ErCo₁₂B₆ in R3̄m, rhombohedral by r²SCAN -> Er local moment (4f moments not included) -0.09 Bohr magnetons, B local moment (4f moments not included) -0.06 Bohr magnetons